{"compound": "triclinic IrSbTe4", "space_group": "P1, no. 1", "method": "r²SCAN+rVV10", "magnetization M [μB/atom]": 0.0}